Simulation summary

Calculations on Sr2Rh3PdSb4 (P-4m2, No. 115) with r2SCAN yield a volume-normalised absorption cross-section of a small spherical particle in water over 400–700 nm of 31 μm²/μm³ and a volume-normalised absorption cross-section of a small spherical particle in water over 700–1350 nm of 7.1 μm²/μm³.
With r2SCAN+rVV10, we obtain for Ta substituting for V in NbVFe2 (P4/mmm) (1 in 8) (remark: doubtful) an average DOS within approximately ±0.4 eV of the Fermi level of 0.810 states/eV per atom, a spin polarization P close to the Fermi level of 21.20 %, a total spin magnetic moment of the cell of 18.59 Bohr magnetons and a maximum spin magnetic moment on a single atom of 2.243 Bohr magnetons.